According to DFT (r2SCAN), orthorhombic BaCuAl2 [No. 63] has an average Ba Bader charge of 1.14 e, an average Cu Bader charge of -2.07 e and an average Al Bader charge of 0.47 e. At the DFT (r2SCAN) level, Au3Bi [P63/mmc] shows an average Au Bader charge of -0.26 e and an average Bi Bader charge of 0.77 e. According to r2SCAN+rVV10, orthorhombic MnTa2NbS8 [No. 25] has an average Mn Bader charge of 1.11 e, an average Ta Bader charge of 1.90 e, an average Nb Bader charge of 1.69 e and an average S Bader charge of -0.83 e. According to DFT (r2SCAN), monoclinic NiCu5 [No. 12] has an average Ni Bader charge of -0.09 e and an average Cu Bader charge of 0.02 e. At the r2SCAN+U level, CdNpF6 [Fm-3m] shows an average Cd Bader charge of 1.58 e, an average Np Bader charge of 2.84 e and an average F Bader charge of -0.74 e. At the r2SCAN+U level, triclinic CaFeF6 [No. 2] shows an average Ca Bader charge of 1.73 e, an average Fe Bader charge of 2.27 e and an average F Bader charge of -0.67 e. At the DFT (r2SCAN) level, Ti4N3 [Cmmm] shows an average Ti Bader charge of 1.42 e and an average N Bader charge of -1.90 e. According to DFT (r2SCAN), monoclinic YCuZn11 [No. 12] has an average Y Bader charge of 1.62 e, an average Cu Bader charge of -0.34 e and an average Zn Bader charge of -0.12 e. According to DFT (r2SCAN), trigonal BiTiRuO6 [No. 149] has an average Bi Bader charge of 2.13 e, an average Ti Bader charge of 2.34 e, an average Ru Bader charge of 2.13 e and an average O Bader charge of -1.10 e. At the r2SCAN+rVV10 level, monoclinic K2Sc2NpS6 [No. 12] shows an average K Bader charge of 0.82 e, an average Sc Bader charge of 1.88 e, an average Np Bader charge of 2.04 e and an average S Bader charge of -1.24 e. At the r2SCAN+rVV10 level, monoclinic Y6RuTe5 [No. 12] shows an average Y Bader charge of 1.66 e, an average Ru Bader charge of -2.85 e and an average Te Bader charge of -1.42 e. According to DFT (r2SCAN), orthorhombic TaNbNi [No. 70] has an average Ta Bader charge of 0.54 e, an average Nb Bader charge of 0.69 e and an average Ni Bader charge of -1.23 e. At the r2SCAN+U level, cubic Cu6CoO8 [No. 225] shows an average Cu Bader charge of 1.14 e, an average Co Bader charge of 1.45 e and an average O Bader charge of -1.04 e. At the DFT (r2SCAN) level, tetragonal Sr2Pt4CuGe3 [No. 115] shows an average Sr Bader charge of 1.44 e, an average Pt Bader charge of -1.00 e, an average Cu Bader charge of 0.15 e and an average Ge Bader charge of 0.33 e. At the DFT (r2SCAN) level, triclinic MnTi5Se10 [No. 2] shows an average Mn Bader charge of 1.16 e, an average Ti Bader charge of 1.68 e and an average Se Bader charge of -0.95 e. At the DFT (r2SCAN) level, YAg2Ge2 [I4/mmm] shows an average Y Bader charge of 1.73 e, an average Ag Bader charge of -0.24 e and an average Ge Bader charge of -0.63 e.